DFT results

1. TiHfCa2O6 (P21/c): DFT (r2SCAN) elastic shear modulus 105 GPa, Young's modulus 263 GPa
2. Be5Co (F-43m): DFT (r2SCAN) elastic shear modulus 146 GPa, Young's modulus 332 GPa, transverse contraction ratio 0.14, theoretical density 3.61 g/cm³, K 154 GPa, universal anisotropy index A^U 0.02 [lab value: Be5Co (phase not stated): density = 3.446 g/cm³ (X-ray density)]
3. KHC4O4Cl2 (P1): DFT (r2SCAN) elastic shear modulus 8.2 GPa, Young's modulus 21.6 GPa, transverse contraction ratio 0.32, theoretical density 2.11 g/cm³, K 18.6 GPa, universal anisotropy index A^U 3.7
4. double perovskite TiZnGd2O6: DFT (r2SCAN) elastic shear modulus 76.8 GPa, Young's modulus 202 GPa, transverse contraction ratio 0.32, theoretical density 7.47 g/cm³, K 182 GPa, universal anisotropy index A^U 0.27